First-principles data

1. epsilon-titanium(II) oxide: r²SCAN magnetic moment 0.00 μB/formula unit
2. Rb2HgI2Cl2 (P21/m): r2SCAN+rVV10 magnetic moment 0.00 μB per formula unit
3. NaNiF3 (Cmcm): r²SCAN magnetic moment 0.00 μB/formula unit
4. K₄Li₂WNiAs₄ (#23): r2SCAN+rVV10 total magnetic moment 0.00 μB per formula unit
5. Cs4HgS2 (P3m1): r2SCAN+rVV10 net magnetic moment per f.u. 0.00 μB
6. CuCdPtO₄ (#10): r2SCAN+rVV10 magnetic moment 0.00 μB/formula unit
7. NiHfTe (#129): PBE net magnetic moment 0.00 μB/formula unit
8. Y6FeBi2 (P-62m): r²SCAN net magnetic moment 0.37 μB per formula unit